{"formula": "Pd7InAs2", "sg": "I4/mmm", "xc": "r2SCAN", "absorptive part ε2 of the interband dielectric function averaged from 800 to 2500 nm": 40}
{"formula": "LaNiRhSnP", "sg": "P4/nmm", "xc": "r2SCAN", "absorptive part ε2 of the interband dielectric function averaged from 800 to 2500 nm": 23}